First-principles data

Compound & Symmetry & Case & Functional & Remark & Result \\
\hline
LaYMnRh$_{2}$ & No. 59 & - & r2SCAN & - & net spin moment 0.85 μ_B/atom \\
crystalline TiC on amorphous HfSiO4 with 2 O/nm² between them & - & - & r2SCAN & a learned potential made the glass; this method failed its lab check & effective metal work function 3.943 eV \\
cubic Dy$_{2}$O$_{3}$ & - & - & the Bethe-Salpeter equation (on r2SCAN's bands, from G0W0's gap) & 4f levels left out & calculated excitation energy of the lowest bright exciton (using the G0W0 quasiparticle gap) 5.72 eV \\
SrIrGa3 & Cmcm & - & r2SCAN & - & ε$_{1}$ at 633 nm -5.2; Im(ε) at 633 nm 25 \\
ZrRhGa$_{4}$ & No. 63 & - & r2SCAN & - & mean interband ε″ (800–2500 nm) 36 \\
Bi$_{3}$AsS$_{6}$ & No. 160 & - & r2SCAN+rVV10 & doubtful: it includes the strain energy of another functional's geometry & enthalpy of formation -0.36 eV per atom \\
ZnMo$_{2}$O$_{7}$ & No. 4 & - & HSE06 & - & high-frequency dielectric constant 2.96; optical refractive index 1.72; n$_{max}$ − n$_{min}$ 0.082; sub-gap reflectivity R 0.070; electronic dipole polarizability 17.1 Å³ per formula unit \\
NaInCr$_{2}$O$_{8}$·2H$_{2}$O & No. 12 & holes & HSE06 + SOC & - & Seebeck coefficient at 600 K and a carrier concentration of 1e+18 cm⁻³ 791 uV/K; Seebeck coefficient at 600 K and a carrier concentration of 1e+19 cm⁻³ 593 uV/K; Seebeck coefficient at 600 K and a carrier concentration of 1e+20 cm⁻³ 395 uV/K; Seebeck coefficient at 600 K and a carrier concentration of 1e+21 cm⁻³ 206 uV/K \\